DFT results

[LDA+U] CsAuMnTe2 in Cmme, spins parallel: volume = 32.2 Å³ per atom
[r2SCAN] Co4Ga in I4/m: log moment slope with log volume = 0.50, hydrostatic bulk modulus = 184 GPa
[r2SCAN] Ti₄CAs₂P in P3̄m1, #164: field gradient Vzz (P) = 0.27 ×10²¹ V/m², field gradient's asymmetry (P) = 0.00
[r2SCAN+rVV10] C₂₆H₄₆Si₂ in P1̄, #2: bulk over shear modulus = 1.83, longitudinal sound speed = 4.10 km/s, transverse sound speed = 2.30 km/s, mean sound speed = 2.56 km/s, Debye temperature = 376 K, minimum lattice thermal conductivity = 1.2 W/(m K)
[r2SCAN+rVV10] Ba₂PdAuP₂ in P6̄m2, #187: interband ε2 (3 eV) = 6.7, interband ε2 (5 eV) = 7.1
[TASK] Al2SeS in Cm (remark: doubtful): mean electron effective mass = 0.53 electron masses
[r2SCAN] ordered Mg₀.₅Hg₀.₅SiP₂ in I4̄, #82: field gradient Vzz (Mg) = 1.32 ×10²¹ V/m², field gradient's asymmetry (Mg) = 0.00, quadrupole coupling size (Mg) = 6.34 MHz, highest NQR line (Mg) = 1.90 MHz, field gradient Vzz (P) = -6.37 ×10²¹ V/m², field gradient's asymmetry (P) = 0.52
[HSE06] ordered ZnSe₀.₅S₀.₅ in P3m1, #156, N substitutional on S: transition level above valence band (0/-1) = 0.13 eV, transition level below conduction band (0/-1) = 2.53 eV